First-principles data

crystal  symmetry  method  result
VTiCa$_2$O$_6$  P2$_1$/m, No. 11  r²SCAN+U  separation of the two highest valence bands in the VBM spin channel 1.50 eV
FeNa$_2$H$_2$F$_8$  C2/m, No. 12  r²SCAN+U  separation of the two highest valence bands in the VBM spin channel 0.88 eV; separation of the valence-band edges of the two spin channels 0.79 eV
Mn$_2$NaRb$_3$Br$_8$  P$\bar{3}$m1, No. 164  r²SCAN+U+rVV10  separation of the two highest valence bands in the VBM spin channel 0.03 eV
TlSrCeCl6  P-31c  r²SCAN+U  separation of the two highest valence bands in the VBM spin channel 0.00 eV; separation of the valence-band edges of the two spin channels 1.39 eV
NiP$_3$O$_9$  P$\bar{1}$, No. 2  r²SCAN+U  separation of the two highest valence bands in the VBM spin channel 0.00 eV
MoYO$_4$  C2/c, No. 15  r²SCAN+U  separation of the two highest valence bands in the VBM spin channel 0.11 eV
NaCoCO$_7$S  P1, No. 1  r²SCAN+U  separation of the two highest valence bands in the VBM spin channel 0.25 eV
PuFeSrN$_3$  P2$_1$/m, No. 11  r2SCAN  separation of the two highest valence bands in the VBM spin channel 0.13 eV
PuNaCs$_2$Cl$_6$  I4/m, No. 87  r²SCAN+rVV10  separation of the two highest valence bands in the VBM spin channel 0.23 eV; separation of the valence-band edges of the two spin channels 2.59 eV
CoCa$_2$BaF$_8$  P2/m, No. 10  r²SCAN+U  separation of the two highest valence bands in the VBM spin channel 0.08 eV
BaNi$_2$P$_2$O$_8$  R$\bar{3}$, No. 148  r²SCAN+U  separation of the two highest valence bands in the VBM spin channel 0.00 eV
CrGeNbO6  P42nm  r²SCAN+U  separation of the two highest valence bands in the VBM spin channel 0.41 eV
MnCa$_2$Se$_3$  Cmcm, No. 63  r²SCAN+rVV10  separation of the two highest valence bands in the VBM spin channel 0.00 eV
Sr2Ag2NiO2Se2  I4/mmm  r2SCAN  separation of the two highest valence bands in the VBM spin channel 0.35 eV
NiNaHP$_2$O$_7$  P$\bar{1}$, No. 2  r²SCAN+U  separation of the two highest valence bands in the VBM spin channel 0.04 eV
Zr$_2$Fe$_2$Ca$_3$SiO$_{12}$  I4$_1$/acd, No. 142  r²SCAN+U  separation of the two highest valence bands in the VBM spin channel 0.00 eV
TiZnMg$_{30}$O$_{32}$  P4/mmm, No. 123  r²SCAN+U  separation of the two highest valence bands in the VBM spin channel 0.00 eV
CoCu$_4$Ge$_2$S$_7$  C2, No. 5  r2SCAN  separation of the two highest valence bands in the VBM spin channel 0.16 eV
Tl3Cd2NiF9  P-3m1  r²SCAN+U  separation of the two highest valence bands in the VBM spin channel 0.00 eV
O$_2$F (fluoroperoxyl)  Cm, No. 8  r²SCAN+rVV10  separation of the two highest valence bands in the VBM spin channel 1.16 eV
RuOF$_3$  P2$_1$2$_1$2$_1$, No. 19  r2SCAN  separation of the two highest valence bands in the VBM spin channel 0.00 eV
Cs5CaNi4F15  P63/mmc  r²SCAN+U  separation of the two highest valence bands in the VBM spin channel 0.00 eV; separation of the valence-band edges of the two spin channels 0.18 eV
RhNa$_2$K$_3$F$_9$  C2/m, No. 12  r2SCAN  separation of the two highest valence bands in the VBM spin channel 0.00 eV
C$_{14}$H$_{12}$Br$_2$CoO$_6$  C2/c, No. 15  r²SCAN+rVV10  separation of the two highest valence bands in the VBM spin channel 0.00 eV; separation of the valence-band edges of the two spin channels 0.41 eV
La1 O6 Sr2 W1  C2/m  r²SCAN+U  separation of the two highest valence bands in the VBM spin channel 2.30 eV
GdRbTeS  R3m, No. 160  r²SCAN+rVV10  separation of the two highest valence bands in the VBM spin channel 0.00 eV
TaNpNa$_2$N$_4$  P2/m, No. 10  r2SCAN  separation of the two highest valence bands in the VBM spin channel 0.48 eV
CrGaS$_3$  Pnma, No. 62  r2SCAN  separation of the two highest valence bands in the VBM spin channel 0.03 eV
IrZnCaO$_5$  C2/c, No. 15  r2SCAN  separation of the two highest valence bands in the VBM spin channel 0.00 eV
O3-sodium chromium oxide  R$\bar{3}$m, No. 166  r²SCAN+U  separation of the two highest valence bands in the VBM spin channel 0.06 eV
MnF$_2$·2H$_2$O  C2/m, No. 12  r²SCAN+U+rVV10  separation of the two highest valence bands in the VBM spin channel 0.10 eV
AuCoRb$_2$O$_4$  Amm2, No. 38  r²SCAN+U  separation of the two highest valence bands in the VBM spin channel 0.01 eV